Calculated properties

ZnCo4Si3 in R3 ((0001)-plane biaxial strain: -2.4%, cell clamped out of plane) was studied in r2SCAN, where its mean nearest-neighbor separation equals 2.248 Å, its shortest Zn nearest-neighbour distance equals 2.368 Å and its maximum first-shell bond length around zinc equals 2.688 Å.
Within r²SCAN with HSE06 band edges, a Eu dopant on a La site (EuLa) in stillwellite-type LaSiBO5 in P31 (at the defect's most favorable μ limit) is found to have a defect formation energy with EF halfway between the VBM and CBM of 0.02 eV.
Within r2SCAN, a (100)-oriented surface of ZnCd2O3 in Imm2 is found to have an E_surf of 0.92 J/m^2.
Within r²SCAN+rVV10, P213 PdGa(100) on P4/nmm TaMoN(001) is found to have a work per unit area to separate the interface into two free surfaces of 1.59 J/m^2, a shortest distance across the interface of 2.23 Å and a work function of PdGa minus that of TaMoN of 1.84 eV.